First-principles data

crystal  symmetry  method  result
Cu₅Au₆  No. 71  r2SCAN meta-GGA  volume of the conventional unit cell (Z = 2) 336.4 Å³; volume per atom 15.29 Å³
NaCuTiN₂  No. 115  GGA-PBEsol  unit-cell volume 68.87 Å³; number of atoms in the cell 5
Mg4ZnSeTe4  Cm  HSE06 hybrid DFT  volume of the unit cell 624.4 Å³; number of formula units Z 2
LuZn₃PAs₂  No. 187  PET-OMAD-S (machine-learned potential)  unit cell volume 171.5 Å³; number of formula units Z 1
Ca2AgAl7  P4mm  r2SCAN meta-GGA  volume of the conventional unit cell (Z = 1) 206.0 Å³
ScPdAg  No. 42  SevenNet-l3i5 (machine-learned potential)  volume of the conventional unit cell (12 atoms) 218.6 Å³
O3-NaTiS2  R-3m  r2SCAN meta-GGA  volume of the unit cell (hexagonal axes, Z = 3) 220.2 Å³
Li₂Ga₇  No. 8  r2SCAN meta-GGA  unit cell volume (Z = 4) 680.0 Å³; volume per atom 18.89 Å³
thiospinel CuV₂S₄  -  HSE06 hybrid DFT  cell volume V (Z = 8) 976.6 Å³
Ta₈Ru₃Zn  No. 123  r2SCAN+SOC  cell volume V (12 atoms) 197.9 Å³
Ti₃Ga  No. 139  PET-OMat-S (machine-learned potential)  cell volume 131.4 Å³; number of formula units Z 2
kieserite (MgSO₄·H₂O)  -  HSE06 hybrid DFT  unit cell volume (Z = 4) 362.5 Å³
Au₄Al₂Sn₃BiSb₂  No. 121  r2SCAN meta-GGA  cell volume (24 atoms) 587.4 Å³
V₂Ru  No. 164  SCAN  unit cell volume 78.51 Å³; number of atoms in the cell 6; volume per atom 13.09 Å³
Cd6Zn2Se5Te3  P3m1  r2SCAN meta-GGA  volume of the unit cell 473.6 Å³; number of atoms in the cell 16; volume per atom 29.60 Å³
MgGaAlSe₂S₂  No. 5  PET-MAD-S 1.6 (machine-learned potential)  unit cell volume 333.2 Å³; number of formula units Z 2